Y<sub>2</sub>BeO<sub>4</sub> in Pnma by derived from AMSET without the carriers' screening of phonons (r²SCAN's bands fitted to HSE06's, with spin-orbit coupling), and from the phonons' Boltzmann equation (r²SCAN) -> dimensionless figure of merit at 900 K, optimised over electron concentration, with the phonon thermal conductivity scaled from 300 K 0.089